| crystal | symmetry | case | method | remark | result |
|---|---|---|---|---|---|
| stillwellite-type PbBPO₅ | - | - | r²SCAN | - | EFG V_zz (Pb) -15.1 ×10²¹ V/m²; Pb-site field-gradient asymmetry parameter 0.20; EFG V_zz (B) -0.80 ×10²¹ V/m²; B-site field-gradient asymmetry parameter 0.88; B quadrupolar coupling constant C_Q (absolute value) 0.783 MHz; frequency of the uppermost B NQR line 0.440 MHz |
| BaSi₇N₁₀ | Pc, monoclinic | C-on-N substitution, site at 0.46 0.46 0.15, multiplicity 2, Wyckoff letter a | r²SCAN with HSE06 band edges | further charges may be stable | ZPL energy for electron capture by the 0 charge state 3.21 eV; Franck–Condon relaxation energy on electron trapping by the 0 charge state 0.87 eV; mean phonon energy E_ph for capture of an electron by the 0 charge state 95 meV; lower limit on the Huang–Rhys factor for electron capture by a center of charge 0 9.2; classical electron capture barrier ΔE_b (initial charge 0) 1.55 eV; peak photon energy emitted if electron capture by the 0 charge state is radiative 2.33 eV |
| VP4O12 | C2/m | - | r²SCAN+U | - | N_v at 300 K 5.6e+20 cm^-3; separation of the two highest valence bands in the VBM spin channel 0.00 eV; energy separation between the spin-up and spin-down valence-band maxima 0.33 eV |
| SrAu₆In₄ | P6̄, hexagonal | - | r²SCAN | - | EFG V_zz (Sr) 0.89 ×10²¹ V/m²; Sr-site field-gradient asymmetry parameter 0.00; Sr quadrupolar coupling constant C_Q (absolute value) 6.53 MHz; frequency of the uppermost Sr NQR line 1.09 MHz |
| Pb₂CdS₂Se | Cm, monoclinic | ε_biax = +3% in the (001) plane | GGA-PBEsol | - | softest optical mode frequency at q = 0 (negative if unstable) 32.98 cm^-1 |
| RbPtH₂ | Cmcm, orthorhombic | - | PET-MAD-S 1.6 (machine-learned potential) | - | softest optical mode frequency at q = 0 (negative if unstable) 51.85 cm^-1 |
| ScPoBr | Pmmn, orthorhombic | - | r²SCAN+rVV10 shifted to the HSE06 gap | - | index of refraction along a at a wavelength of 589 nm 3.66; index of refraction for b-polarized light (589 nm) 3.82; refractive index n in the crystallographic c direction at λ = 589 nm 2.86 |
| CaAuO₂ | C2/m, monoclinic | - | r²SCAN | - | electron Fröhlich parameter α_e 1.18; electron polaron binding energy E_p 48 meV; effective mass of the electron polaron 0.53 m_e; hole Fröhlich parameter α_h 1.57; hole polaron binding energy 63 meV; polaron-renormalized hole effective mass 1.0 m_e |
| HfZrPd₂Cu₂Ga₂ | P4̄m2, tetragonal | - | r²SCAN | - | mean Bader atomic volume of hafnium 13.1 Å³; mean Bader atomic volume of zirconium 13.4 Å³; mean Bader atomic volume of palladium 19.3 Å³; mean Bader atomic volume of copper 14.5 Å³; mean Bader atomic volume of gallium 15.2 Å³ |
| Zr₂Pt₄AlSi₃ | P4̄m2, tetragonal | - | r²SCAN | metallic, and in good metals electrons carry most of the heat | Pugh's ratio B/G 2.70; longitudinal sound velocity v_L 5.11 km/s; transverse wave speed c_T 2.54 km/s; v_m 2.85 km/s; T_Debye 335 K; minimum lattice thermal conductivity κ_min 0.88 W/m-K |
| AlB2-type MgB₂ | - | shear strain of +3% between the [11̄00] and [112̄0] directions | r²SCAN | - | electronic density of states near the Fermi level (within about 0.2 eV) 0.217 states/eV per atom; average band velocity magnitude at E_F 8.728 10⁵ m/s; strain energy 5.178 meV atom⁻¹; shear stress component 5.766 GPa |
| MgCu₂SnTe₄ | I4̄2m, tetragonal | Nb-on-Sn substitution, substitution level 1/4 | r²SCAN | - | calculated highest occupied to lowest unoccupied eigenvalue gap 0.086 eV |
| RhSi₂₉N₄₀ | Pm, monoclinic | - | r²SCAN | the magnetic order is undecided | total magnetic moment per atom 0.01 μB/atom |
| BaLa₂RuO₇ | P2₁/c, monoclinic | - | r²SCAN | - | mean Bader atomic volume of barium 22.4 Å³; mean Bader atomic volume of lanthanum 17.7 Å³; mean Bader atomic volume of ruthenium 9.2 Å³; mean Bader atomic volume of oxygen 13.0 Å³ |
| Cd₃Hg₂SeTe₄ | R3m, rhombohedral | - | r²SCAN | - | lattice parameter a 4.586 Å; lattice parameter c 56.05 Å |
| NaInAs | C2/m | - | HSE | - | calculated energy band gap 0.67 eV |